Calculated properties

When tetragonal FeRu2Hf3 in P4/mmm is calculated with PBEsol, the transverse acoustic velocity vT in polycrystalline form is 2.624 km/s and the θD from the mean sound velocity is 346.2 K. When LiGaSSe in I212121 is calculated with PBEsol, the transverse acoustic velocity vT in polycrystalline form is 2.308 km/s and the θD from the mean sound velocity is 277.1 K. When tetragonal Al6PAs5 in P-4m2 is calculated with PBEsol, the transverse acoustic velocity vT in polycrystalline form is 3.402 km/s and the θD from the mean sound velocity is 399.4 K. When monoclinic SrSF in C2/m is calculated with PBEsol, the transverse acoustic velocity vT in polycrystalline form is 2.661 km/s and the θD from the mean sound velocity is 330.6 K.